{"formula": "Y6As3P2Te", "sg": "C2/m, no. 12", "xc": "r²SCAN", "colour CIELAB (L*)": 66, "colour CIELAB (a*)": -1, "colour CIELAB (b*)": 0.00, "colour CIELAB (C*)": 1}